Simulation summary

1. Mg2Hg2SSe3 (space group P3m1): r2SCAN lowest optical phonon at the zone centre (negative if imaginary) 21.00 cm⁻¹
2. Ca5Si2N6 (space group C2/m, No. 12), electrons as charge carriers: r2SCAN + SOC Seebeck coefficient at 300 K (doping 1e+18 per cm³) -566 μV/K, Seebeck coefficient at 300 K (doping 1e+19 per cm³) -368 μV/K, Seebeck coefficient at 300 K (doping 1e+20 per cm³) -178 μV/K, Seebeck coefficient at 300 K (doping 1e+21 per cm³) -48 μV/K
3. Pt5PdCo2Ni4 (space group Imm2, No. 44): r2SCAN (remark: doubtful: the run may have ended in a false, metastable or unconverged electronic or spin state) density of states within about 0.4 eV of the Fermi level 0.927 states/eV per atom
4. MgZn2N2 (space group P-3m1), Li on Zn's site: r2SCAN with HSE06 band edges transition level above valence band (0/-1) 0.01 eV, transition level below conduction band (0/-1) 1.44 eV